MoO2 [Fm-3m] / r2SCAN+U / bulk/shear modulus ratio 1.62 / longitudinal sound velocity 8.64 km s⁻¹ / transverse elastic wave velocity v$_{t}$ 5.03 km s⁻¹ / Debye-averaged speed of sound 5.58 km s⁻¹ / Debye temperature T$_{D}$ 770 K / κ$_{min}$ 2.2 W m-1 K-1
non-crystalline SiSrTiO$_{x}$ (Si:Sr:Ti = 80:14:6) / r2SCAN meta-GGA (remark: a learned potential made the glass) / ΔE$_{form}$ -2.994 eV per atom
As1 Co3 O8 [C2/m] / r2SCAN+U / net magnetization 0.00 μB per atom
C12H9InO6 [Pmc21] / r2SCAN+rVV10 / theoretical energy gap 2.56 eV